DFT results

## Nb (space group Im-3m)
PBE results
volume of the unit cell: 36.19 Å³
number of atoms in the cell: 2

## Cs4Ag2F13 (space group C2/m)
r2SCAN+rVV10 results
volume of the unit cell (Z = 2): 706.8 Å³